[r2SCAN+rVV10 with HSE06 band edges] ordered Cd0.875Zn0.125Te in F-43m, In at the Cd position, lattice site 4a (0 0 0), growth environment most favourable for its incorporation (remark: further charges may be stable): formation energy ΔEf with the Fermi level at the center of the bandgap = -0.04 eV
[r2SCAN+rVV10 with HSE06 band edges] cinnabar-type HgSe, Ag at the Hg position, under the most favorable growth conditions for the defect (remark: further charges may be stable): formation energy ΔEf with the Fermi level at the center of the bandgap = 0.28 eV
[r2SCAN with HSE06 band edges] ordered CaSe0.2S0.8 in C2/m, N at the S position, 4i site at (0.2, 0, 0.3), under the growth conditions most favorable for the defect: formation energy ΔEf with the Fermi level at the center of the bandgap = 1.35 eV
[r2SCAN with HSE06 band edges] Sr3(BO3)P in P6_3/mmc, antisite P on the B sublattice, under the most favorable growth conditions for the defect (remark: further charges may be stable): formation energy ΔEf with the Fermi level at the center of the bandgap = 0.69 eV
[r2SCAN+rVV10 with HSE06 band edges] Ba3In2P4 in C2/c, interstitial P, in the growth that favours it most: formation energy ΔEf with the Fermi level at the center of the bandgap = 0.83 eV
[r2SCAN with HSE06 band edges] ordered In0.25Al0.75N in Cm, Si at the Al position, Wyckoff 2a, (x, y, z) = (0.5, 0, 0.5), μi fixed by the compound's decomposition products (remark: further charges may be stable): formation energy ΔEf with the Fermi level at the center of the bandgap = -0.12 eV
[r2SCAN+rVV10 with HSE06 band edges] AcCl3 in P6_3/m, Zr at the Ac position, under the most favorable growth conditions for the defect: formation energy ΔEf with the Fermi level at the center of the bandgap = 1.10 eV
[r2SCAN+rVV10 with HSE06 band edges] Rb2CuTaSe4 in Fddd, antisite Ta on the Cu sublattice, under the most favorable growth conditions for the defect (remark: further charges may be stable): formation energy ΔEf with the Fermi level at the center of the bandgap = 1.90 eV
[r2SCAN with HSE06 band edges] Rb2TbYO4 in P-3m1, Tb on Rb's site, in the growth that favours it most: formation energy ΔEf with the Fermi level at the center of the bandgap = 1.03 eV
[r2SCAN with HSE06 band edges] ordered CuInSe1.5S0.5 in C2, N at the S position, under the most favorable growth conditions for the defect: formation energy ΔEf with the Fermi level at the center of the bandgap = 2.65 eV
[r2SCAN with HSE06 band edges] CuCdGaS3 in Cm, Ga on Cu's site, in the growth that favours it most (remark: further charges may be stable): formation energy ΔEf with the Fermi level at the center of the bandgap = 0.65 eV
[r2SCAN with HSE06 band edges] Ti2RhIrAs2 in Pm, P at the As position, 1b (0.62 0.5 0.38), allowed μi giving the lowest defect E_form: formation energy ΔEf with the Fermi level at the center of the bandgap = 0.44 eV
[r2SCAN with HSE06 band edges] alpha-NdB3O6, H in an interstitial position, under the most favorable growth conditions for the defect: formation energy ΔEf with the Fermi level at the center of the bandgap = 1.77 eV
[r2SCAN with HSE06 band edges] Cs(NH3)NH2 in Pnma, Cu in an interstitial position, chemical potentials set by the host's decomposition products: formation energy ΔEf with the Fermi level at the center of the bandgap = 0.89 eV
[r2SCAN+rVV10 with HSE06 band edges] h-BN in P6_3/mmc, Be at the B position, under the most favorable growth conditions for the defect (remark: further charges may be stable): formation energy ΔEf with the Fermi level at the center of the bandgap = 1.49 eV
[r2SCAN with HSE06 band edges] SrCaZnP2 in Cmc2_1, antisite Sr on the Ca sublattice, under the most favorable growth conditions for the defect: formation energy ΔEf with the Fermi level at the center of the bandgap = -0.07 eV
[r2SCAN+rVV10 with HSE06 band edges] TeSe2 in R-3m, interstitial Cu, in the growth that favours it most: formation energy ΔEf with the Fermi level at the center of the bandgap = 0.30 eV
[r2SCAN with HSE06 band edges] ZnBe3Te4 in P-43m, antisite Be on the Zn sublattice, under the most favorable growth conditions for the defect (remark: Its formation energy is below zero at every Fermi level, so either the crystal takes up this defect in bulk, or a competing phase that would limit it isn't listed): formation energy ΔEf with the Fermi level at the center of the bandgap = -0.12 eV
[r2SCAN+rVV10 with HSE06 band edges] Sr5Al2Sb6 in Pnma, C at the Sb position, position 8d, fractional coordinates 0.17, 0.56, 0.17, growth limit with the lowest E_form for this defect: formation energy ΔEf with the Fermi level at the center of the bandgap = 2.52 eV
[r2SCAN with HSE06 band edges] LiNbO2 in R3m, N on O's site, site 3a at 0 0 0.59, in the growth that favours it most: formation energy ΔEf with the Fermi level at the center of the bandgap = 0.08 eV
[r2SCAN with HSE06 band edges] FeSbSe in P2_1/c, Se vacancy defect, under the most favorable growth conditions for the defect: formation energy ΔEf with the Fermi level at the center of the bandgap = 2.31 eV
[r2SCAN with HSE06 band edges] SrMgB2O5 in P2_1/c, Al at the Mg position, under the most favorable growth conditions for the defect: formation energy ΔEf with the Fermi level at the center of the bandgap = -0.21 eV
[r2SCAN+rVV10 with HSE06 band edges] ordered AgAlTe0.5Se1.5 in C2, Ag vacancy defect, under the most favorable growth conditions for the defect: formation energy ΔEf with the Fermi level at the center of the bandgap = 0.08 eV
[r2SCAN+rVV10 with HSE06 band edges] AgMg2InSe4 in I-42m, Fe at the Mg position, under the most favorable growth conditions for the defect: formation energy ΔEf with the Fermi level at the center of the bandgap = 0.31 eV